Simulation summary

Within r2SCAN+rVV10 with HSE06 band edges, InN(112̄0) [P6₃mc]/ZnSnP₂(101) [I4̄2d] is found to have a valence band offset ΔEv (positive if lower in the substrate) of -1.22 eV and a conduction band offset ΔEc (positive if lower in the substrate) of -2.25 eV.

Within r2SCAN+rVV10 with HSE06 band edges, Lu₂Ti₂O₇(110) [Fd3̄m]/HfO₂(101̄) [P2₁/c] is found to have a valence band offset ΔEv (positive if lower in the substrate) of -0.810 eV and a conduction band offset ΔEc (positive if lower in the substrate) of -2.20 eV.

AlInP₂(112) [P4̄m2] [zincblende (110)]/InGaP₂(112) [P4̄m2] [zincblende (110)], lattice match 2 was studied in r2SCAN+rVV10 with dielectric-dependent hybrid r2SCAN band edges (remark: not checked against measurements), where its valence band offset ΔEv (positive if lower in the substrate) equals -0.30 eV and its conduction band offset ΔEc (positive if lower in the substrate) equals 0.17 eV.

Within r2SCAN+rVV10 with HSE06 band edges, KErS₂(0001) [R3̄m]/MoTe₂(0001) [P6₃/mmc] (remark: 4f levels left out) is found to have a valence band offset ΔEv (positive if lower in the substrate) of 0.706 eV and a conduction band offset ΔEc (positive if lower in the substrate) of 2.70 eV.